At the r2SCAN level, Pd5ZrCa4 (space group #123) shows a density of states at the Fermi level of 0.41 per eV per atom. According to r²SCAN+rVV10, Pnnm NiSb2(010) on Ia-3 Dy2O3(110) has a shortest nearest-neighbour distance across the interface of 2.05 angstrom and an interfacial dipole of 2.26 eV. At the r2SCAN level, Cu5FeZr6 (space group #71) shows a formation enthalpy of -0.1 eV atom⁻¹. At the r2SCAN level, chalcopyrite zinc germanium diarsenide (001) (space group #122) (top layer half a layer of As, then ZnGe, from the bulk band edges) shows a surface ionization energy of 5.1 eV. According to r2SCAN, ilmenite-type zinc tin trioxide (space group #148) has a one-dimensional root-mean-square displacement of oxygen at 0 K of 5.3 pm, a one-dimensional root-mean-square displacement of oxygen at 300 K of 7.6 pm, a one-dimensional root-mean-square displacement of zinc at 0 K of 4.2 pm, a one-dimensional root-mean-square displacement of zinc at 300 K of 8.0 pm, a one-dimensional root-mean-square displacement of tin at 0 K of 3.1 pm and a one-dimensional root-mean-square displacement of tin at 300 K of 6.2 pm. According to r2SCAN, Na2GaF5 (space group Cmcm) has a nearest-neighbour bond length d(Ga–F) of 1.84 angstrom and a nearest-neighbour bond length d(Na–F) of 2.20 angstrom. At the r2SCAN level, RuTbGe (space group #62) shows a Ge quadrupolar coupling magnitude of 27.2 MHz and a position of the highest-frequency peak in the germanium NQR spectrum of 4.49 MHz. At the r2SCAN level, GaCu2PdSr (space group #44) (remark: metallic, and in good metals electrons carry most of the heat) shows a bulk modulus divided by modulus of rigidity of 4.77, a longitudinal acoustic velocity of 3.82 km/s, a shear sound velocity of 1.54 km/s, a Debye sound velocity vD of 1.75 km/s, a Debye temperature of 196 K and a lower limit of lattice thermal conductivity of 0.55 W m-1 K-1. According to r2SCAN, Pt9Fe2Ti (space group #123) has a largest spin magnetic moment in an atom-centered sphere of 3.61 μ_B. At the r2SCAN level, MgCa2H6 (space group #164) shows a density of states effective mass for electrons of 1.7 m₀, an effective DOS Nc (T = 300 K) of 5.5e+19 cm⁻³, an E_CB2 − E_CB1 of 0.82 eV, an effective mass of holes of 0.43 m₀, a hole DOS effective mass of 0.89 m₀ and an effective density of states in the valence band at 300 K of 2.1e+19 cm⁻³. At the r2SCAN level, MgRb2H3F (space group #71) shows an energy above the ground-state hull of 12 meV per atom, a cohesive energy of 2.66 eV atom⁻¹ and a mass per unit volume of 3.00 g/cc. According to r²SCAN+rVV10, AuMgKTe2 (space group #67) has a mean Bader effective charge QB of K of 0.84 e, a mean Bader effective charge QB of Mg of 1.61 e, a mean Bader effective charge QB of Au of -0.33 e and a mean Bader effective charge QB of Te of -1.06 e. At the PBEsol+D3(BJ) level, Sb substituting for Te (site 1 of 2) in Ag2Ga2STe3 (space group C2) (1 in 12) shows a total magnetization of the cell of 0.927 μ_B and a largest local spin magnetic moment μ_spin of 0.166 μ_B. At the r²SCAN+U level, Fe4O5F3 (space group #7) shows a hole band mass in a direction inclined at 20° to [100] of 4.3 m₀, a hole effective mass along the b axis of 13 m₀ and an effective mass of holes at an angle of 4° to [101] of 13 m₀. According to r2SCAN, Mg2AsN3 (100) (space group #36) (top layer Mg, then N, from the bulk band edges) has a surface ionization energy of 4.6 eV. According to EAM (force field), Cu3FeZr4 (space group #123) has a V/N of 16 Å³ per atom. According to r²SCAN+rVV10, Ga2CuAgTe2S2 (110) (space group #5) has a surface energy γ of 0.4 J m⁻². At the r²SCAN+U level, AgNiF4 (space group P21/c) shows a shear modulus of 30.0 GPa, a modulus of elasticity of 81.5 GPa, a ν of 0.36, a mass per unit volume of 5.35 g/cc, a bulk modulus (K) of 92.1 GPa and an elastic anisotropy index Aᵁ of 2.9. According to r²SCAN+rVV10, Fd-3m TiW(100) [bcc (100)] on P-4m2 HgCdTe2(001) [zincblende (100)] has a shortest nearest-neighbour distance across the interface of 2.85 angstrom and an interfacial dipole of -0.30 eV. According to r2SCAN, Ni6La2Ca (space group #191) has a mean Bader effective charge QB of Ca of 1.37 e, a mean Bader effective charge QB of La of 1.44 e and a mean Bader effective charge QB of Ni of -0.71 e. According to r²SCAN+rVV10, ThInRbCl6 (space group #163) has an in-plane (ab) electron effective mass of 2.9 m₀ and an electron effective mass along c of 0.86 m₀. According to r2SCAN, RuYPO (space group #129) (biaxial ε∥ = +0.5%, (001) plane) has a V/N of 16 Å³ per atom. At the HSE06 level, NbW2Al (space group P4/mmm) (P4/mmm order with 67% unlike pairs) shows a density of states within about 0.4 eV of the Fermi energy of 0.541 states/eV per atom. At the r2SCAN level, the (11-20) surface of 10H-SiC (space group P3m1) (ending in SiC over SiC) shows a filled surface-state level above Ev of 0.41 eV, an unoccupied surface-state depth (Ec − Ess) of 0.83 eV and a mean in-plane tensile surface stress of -1.2 N/m.